DFT results

We ran r2SCAN on monoclinic Bi2Pt3Sb2 (space group P2_1/c) and found that its closest Pt–Sb contact distance is 2.60 Å and its closest Pt–Bi contact distance is 2.81 Å.
When hexagonal Fe2H3P3O9 (space group P6_3/m) (at T = 600 K) is calculated with r²SCAN+U, the C_V is 2.70 MJ/(m³ K).